DFT results

formula & space group & case & theory & result \\
\hline
C6H6N2S & P21/c & - & r²SCAN+rVV10 & S-site V$_{zz}$ -18.1 ×10²¹ V/m²; asymmetry parameter η of the S EFG tensor 1; magnitude of the S quadrupole coupling constant 30.3 MHz; S NQR frequency ν$_{NQR}$ (highest line) 17.5 MHz \\
Pd$_4$La$_3$Ge$_4$ & Immm & - & r2SCAN & ħω_p (intraband, unscreened) 3.43 eV; smallest eigenvalue of the unscreened plasma frequency tensor 2.63 eV; first (lowest) plasmon energy 12.70 eV; solar absorptance α$_s$ (opaque) 48 %; T$_{lum}$ (film thickness 10 nm) 43 %; hyperbolic spectral bandwidth Δ(ħω) 0.00 eV \\
FeW$_2$B$_2$ & P4/mbm & neutral B vacancy, B-rich conditions & r2SCAN & formation energy of the unrelaxed defect 1.45 eV; ΔM$_{tot}$ 0.2 μB \\
CuLa$_2$KSe$_4$ & Cmcm & - & r²SCAN+rVV10 & formation energy from the elements -1.81 eV per atom \\